* columbite-type magnesium metavanadate in Pbcn, O-site Cl (Cl$_{\mathrm{O}}$), position 8d, fractional coordinates 0.1, 0.4, 0.05, growth limit with the lowest E$_{form}$ for this defect: r2SCAN with HSE06 band edges (remark: further charges may be stable) formation energy with Fermi level in mid gap 1.74 eV
* AlCuGeS$_{4}$ in I$\bar{4}$, Cu-site Cr (Cr$_{\mathrm{Cu}}$), in the growth limit that most favours this defect: r2SCAN with HSE06 band edges (remark: further charges may be stable) formation energy with Fermi level in mid gap 1.73 eV
* lutetium tantalate in I4$_{1}$/a, Lu-on-Ta antisite (Lu$_{\mathrm{Ta}}$), in the growth limit that most favours this defect: r2SCAN with HSE06 band edges (remark: further charges may be stable) formation energy with Fermi level in mid gap -0.53 eV
* HfAgCsTe$_{3}$ in P2$_{1}$/m, H interstitial (H$_{\mathrm{i}}$), in the growth limit that most favours this defect: r2SCAN+rVV10 with HSE06 band edges (remark: further charges may be stable) formation energy with Fermi level in mid gap 1.49 eV